DFT results

| formula | space group | theory | remark | result |
|---|---|---|---|---|
| orthorhombic CaPdIn2 | Cmcm | DFT-PBEsol | - | unit cell volume 354.3 Å³; number of formula units Z 4 |
| tetragonal Fe8SbAs3 | I4mm | DFT-PBEsol | - | unit cell volume 310.9 Å³; number of atoms in the cell 24 |
| BaTaAs2 | P63/mmc | DFT (LDA) | - | unit cell volume (Z = 2) 183.7 Å³ |
| tetragonal InGa2Sb3 | I-4m2 | SCAN+rVV10 | - | unit cell volume (12 atoms) 364.7 Å³ |
| hexagonal gallium monoarsenide (GaAs) | P63/mmc | PBE+D3(BJ) | - | unit cell volume (Z = 2) 76.16 Å³ |
| Na2Sr2PbO5 | C2 | DFT-r2SCAN | - | unit cell volume 301.4 Å³; number of formula units Z 2 |
| monoclinic Mg3ZnO4 | Cm | DFT-r2SCAN | - | unit cell volume 188.8 Å³; number of formula units Z 2 |
| monoclinic Al6PSb2As3 | Pm | DFT-PBEsol | - | unit cell volume 293.9 Å³; number of atoms in the cell 12 |
| orthorhombic ZnBiI | Cmcm | DFT (LDA) | - | unit cell volume (12 atoms) 402.0 Å³; volume per atom 33.50 Å³ |
| tetragonal VPd6Au | P4/mmm | DFT-r2SCAN | - | unit cell volume 119.8 Å³; number of formula units Z 1 |
| monoclinic RbCsZn2AsP | C2/m | DFT-HSE06 | - | unit cell volume 692.8 Å³; number of atoms in the cell 24 |
| orthorhombic CuSc2TaN4 | Pbcn | DFT-r2SCAN | - | unit cell volume (Z = 8) 766.7 Å³ |
| monoclinic Ag2Cu3AuSn2 | Pm | DFT-PBEsol | - | unit cell volume (Z = 1) 129.0 Å³ |
| cubic Na2LiRhH6 | Fm-3m | DFT-r2SCAN | - | unit cell volume 373.9 Å³; number of atoms in the cell 40 |
| Ta3AlC2 MAX phase | - | DFT-r2SCAN | - | unit cell volume 158.5 Å³; number of formula units Z 2 |
| cubic Y3MgN | Pm-3m | r²SCAN+rVV10 | - | unit cell volume 115.3 Å³; number of formula units Z 1 |
| rhombohedral Nb2CCl2 | R-3m | r²SCAN+rVV10 | - | unit cell volume (hexagonal axes, 15 atoms) 251.5 Å³ |
| orthorhombic Al2BiSbO8 | Immm | DFT-r2SCAN | - | unit cell volume 255.8 Å³; number of formula units Z 2 |
| orthorhombic strontium zirconium trioxide | Pnma | DFT-r2SCAN | - | unit cell volume 278.6 Å³; number of atoms in the cell 20 |
| orthorhombic ZrTiSi2 | Pmc21 | DFT-r2SCAN | - | unit cell volume 130.5 Å³; number of formula units Z 2; volume per atom 16.31 Å³ |
| monoclinic Ca5O4Se | C2/m | DFT-PBEsol | - | unit cell volume 329.4 Å³; number of formula units Z 2 |
| tetragonal Fe2MnGe | P4/mmm | DFT-r2SCAN | - | unit cell volume (Z = 1) 49.08 Å³ |
| cubic MgRhPdSb | F-43m | DFT-r2SCAN | - | unit cell volume (16 atoms) 261.4 Å³ |
| monoclinic Y4GaSi3 | Cm | MS1 | - | unit cell volume (16 atoms) 357.0 Å³ |
| trigonal Ba3Fe2PbO9 | P-3m1 | DFT-r2SCAN | not the ground state | unit cell volume (Z = 1) 199.4 Å³; volume per atom 13.30 Å³ |
| tetragonal Mn2Ni3Sn2 | P-4m2 | DFT-r2SCAN | - | unit cell volume (7 atoms) 105.4 Å³ |
| rhombohedral MgS2 | R-3m | DFT-r2SCAN | - | unit cell volume (hexagonal axes) 184.6 Å³; number of formula units Z 3; volume per atom 20.51 Å³ |
| orthorhombic SrAl2UO6 | Pmn21 | DFT-r2SCAN | - | unit cell volume (20 atoms) 212.6 Å³; volume per atom 10.63 Å³ |
| orthorhombic Sr3LaCu2O8 | Amm2 | DFT-r2SCAN | - | unit cell volume 364.3 Å³; number of formula units Z 2; volume per atom 13.01 Å³ |
| CsPdCl3 | Ibam | DFT-r2SCAN | - | unit cell volume (40 atoms) 1272 Å³; volume per atom 31.80 Å³ |
| monoclinic RbIn2PaBr8 | P2/m | r²SCAN+rVV10 | - | unit cell volume (12 atoms) 450.1 Å³ |
| Mg3Ta2N4 | P21/m | DFT-r2SCAN | - | unit cell volume (36 atoms) 415.8 Å³ |